Calculated properties

According to r2SCAN, rhombohedral Ba2AuAs (R-3m, No. 166) has a volume of the conventional unit cell (hexagonal axes, Z = 3) of 456.1 Å³.